First-principles data

Formula; Symmetry; Case; Method; Remark; Result
Cu5La4Sb8; No. 99; -; r²SCAN; -; "absorption of a small sphere in water (400 to 700 nm) 13 μm²/μm³; absorption of a small sphere in water (700 to 1350 nm) 5.9 μm²/μm³"
CaSn2Bi2; P63/mmc; -; PBEsol; doubtful: the cell is unstable against strain in DFT; "elastic constant C11 45.29 GPa; elastic constant C12 23.56 GPa; elastic constant C13 22.22 GPa; elastic constant C33 39.06 GPa; elastic constant C44 -11.57 GPa"
Br6InRbV; No. 163; -; r²SCAN+U+rVV10; -; "electrons per atom (filled shells, Rb 4p) 6.0; band centre from the valence band top (filled shells, Rb 4p) -10.52 eV; electrons per atom (filled shells, In 5s) 0.9; band centre from the valence band top (filled shells, In 5s) -6.79 eV; electrons per atom (filled shells, In 5p) 1.5; electrons per atom (filled shells, V 3d) 3.6"
Mn2FeZn; P4/mmm; -; HSE06; doubtful: it relaxed to a cell whose proportions differ from the given one's by over 8%; net magnetic moment 2.70 μB/atom
C6Ge5W; No. 21; -; BLYP; -; calculated band gap 0.00 eV
IrF4; Fdd2; -1% biaxial strain in the (100) plane; r²SCAN; -; calculated band gap 0.29 eV
Ba5Co5O14; No. 5; -; r²SCAN+U; -; "electron density of states mass 9.4 m_e; effective density of conduction states at 300 K 7.2e+20 per cm³; distance to the next conduction band of its spin 0.00 eV; distance to the conduction bottom of the other spin 0.38 eV; hole mass 3.9 m_e; hole density of states mass 3.9 m_e"
GaIPo; No. 58; -; r²SCAN+rVV10; -; "field gradient Vzz (I) 55.2 ×10²¹ V/m²; field gradient's asymmetry (I) 0.08; quadrupole coupling size (I) 918 MHz; highest NQR line (I) 275 MHz"
Au2CaY; No. 123; -; r²SCAN; -; "field gradient Vzz (Ca) 0.86 ×10²¹ V/m²; field gradient's asymmetry (Ca) 0.00; quadrupole coupling size (Ca) 0.844 MHz; highest NQR line (Ca) 0.181 MHz; field gradient Vzz (Y) -1.55 ×10²¹ V/m²; field gradient's asymmetry (Y) 0.00"
AsCu2S3; No. 9; -; r²SCAN; -; resistivity times mean free path along worst axis 33.7 ×10⁻¹⁶ Ω m²
KLiO5Si2; No. 4; -; r²SCAN; -; "vibrational free energy (50 K) 88 meV/atom; vibrational free energy (100 K) 87 meV/atom; vibrational free energy (200 K) 78 meV/atom; vibrational free energy (298 K) 64 meV/atom; vibrational free energy (600 K) -13 meV/atom; vibrational free energy (1000 K) -166 meV/atom"
F9O3Ti4; No. 5; -; HSE06; -; "electronic permittivity 4.23; refractive index 2.06; birefringence 0.719; reflectance below the gap 0.119; electronic polarisability 27.0 Å³ per formula unit"
Ac5NaS8; No. 82; -; r²SCAN+rVV10; -; mean electron effective mass 0.70 m_e
O14Rb2Te2U3; No. 2; -; r²SCAN; -; "field gradient Vzz (Rb) 1.58 ×10²¹ V/m²; field gradient's asymmetry (Rb) 0.64; quadrupole coupling size (Rb) 5.11 MHz; highest NQR line (Rb) 2.72 MHz; field gradient Vzz (Te) -49.5 ×10²¹ V/m²; field gradient's asymmetry (Te) 0.23"
Al4CO4; No. 36; uniaxial strain ∥ [010]: +2%, transverse dimensions constant; r²SCAN; -; "mean distance to the nearest neighbour 1.808 Å; shortest distance from C to its first shell of neighbours 1.906 Å; longest distance from C to its first shell of neighbours 1.968 Å"
Au2PdAl; Fmmm; -; r²SCAN; -; "elastic constant (C11) 190 GPa; elastic constant (C12) 135 GPa; elastic constant (C13) 127 GPa; elastic constant (C22) 193 GPa; elastic constant (C23) 116 GPa; elastic constant (C33) 219 GPa"